Simulation summary

InAlCdS$_{2}$Te$_{2}$ (C2, No. 5)
functional: r2SCAN meta-GGA
volume of the conventional unit cell: 415.3 Å³
number of formula units Z: 2

KF (Fm-3m)
functional: r2SCANh
unit cell volume (Z = 4): 149.7 Å³
volume per atom: 18.71 Å³

LiAsF$_{6}$ (Fm-3m, No. 225)
functional: DFT-LDA
volume of the unit cell: 400.7 Å³
number of atoms in the cell: 32

AcNBr (C2/m, No. 12)
functional: r2SCAN+rVV10
conventional cell volume: 305.9 Å³
number of atoms in the cell: 12

Pt$_{2}$Cr (Immm, No. 71)
functional: DFT (PBEsol)
remark: not the ground state; doubtful
unit cell volume (Z = 2): 82.41 Å³

HgLi$_{2}$SCl$_{2}$ (Cmc2$_{1}$, No. 36)
functional: r2SCAN+rVV10
unit cell volume: 539.3 Å³
number of formula units Z: 4
volume per atom: 22.47 Å³

CaPd4Bi2 (P42/mnm)
functional: DFT (PBEsol)
unit-cell volume (Z = 2): 282.2 Å³

Bi$_{4}$Se$_{4}$Br$_{3}$Cl (Cm, No. 8)
functional: DFT-LDA
conventional cell volume (24 atoms): 701.8 Å³

CuRh$_{3}$Mg$_{4}$ (R-3m, No. 166)
functional: r2SCAN meta-GGA
cell volume (hexagonal axes): 353.3 Å³
number of formula units Z: 3

SnO (Pmn2$_{1}$, No. 31)
functional: DFT-LDA
remark: doubtful: it relaxed to a cell whose proportions differ from the given one's by over 8%
conventional cell volume: 67.46 Å³
number of formula units Z: 2

Ca7ScTa32O88 (P312)
functional: r2SCAN meta-GGA
volume of the unit cell: 1642 Å³
number of formula units Z: 1
volume per atom: 12.83 Å³

Be$_{2}$MgLa$_{2}$Si$_{4}$ (Cmmm, No. 65)
functional: DFT (PBEsol)
unit cell volume (18 atoms): 364.3 Å³

NbBiY$_{2}$O$_{7}$ (Imma, No. 74)
functional: DFT (PBE)
unit cell volume: 620.6 Å³
number of formula units Z: 4

ZnHfO3 (Pnma)
functional: DFT (PBEsol)
unit cell volume (20 atoms): 224.2 Å³

Tl$_{2}$CsSbCl$_{6}$ (R3, No. 146)
functional: r2SCAN+rVV10
volume of the unit cell (hexagonal axes): 1014 Å³
number of atoms in the cell: 30

Sn$_{2}$Ni$_{2}$PdRh (P4mm, No. 99)
functional: BEEF-vdW
unit cell volume: 97.68 Å³
number of formula units Z: 1
volume per atom: 16.28 Å³

wurtzite CdSe (P63mc)
functional: HISS
unit cell volume (4 atoms): 114.0 Å³
volume per atom: 28.50 Å³

Sn$_{5}$Si (Cmc2$_{1}$, No. 36)
functional: r2SCAN meta-GGA
volume of the unit cell: 842.5 Å³
number of atoms in the cell: 24

TaSrP$_{2}$O$_{8}$ (C2/m, No. 12)
functional: DFT (PBEsol)
cell volume (24 atoms): 324.3 Å³

Mg36MnIr17 (P4/mmm)
functional: r2SCAN meta-GGA
unit cell volume: 902.3 Å³
number of formula units Z: 1

PtRh$_{2}$V (P4/mmm, No. 123)
functional: r2SCAN meta-GGA
volume of the conventional unit cell: 55.40 Å³
number of atoms in the cell: 4

Y2MnCoPb2 (P-4m2)
functional: DFT (PBEsol)
unit cell volume (6 atoms): 133.1 Å³
volume per atom: 22.18 Å³

InW$_{17}$As$_{2}$ (I4mm, No. 107)
functional: r2SCAN meta-GGA
unit cell volume (Z = 2): 678.0 Å³

Rh$_{7}$W (Fm-3m, No. 225)
functional: r2SCAN meta-GGA
unit cell volume: 444.8 Å³
number of formula units Z: 4